First-principles data

NaTlS₂ (Pna2₁) was studied in a switching path (energies and Berry phases in r²SCAN+rVV10), where its theoretical polarization switching field equals 10.2 MV/cm.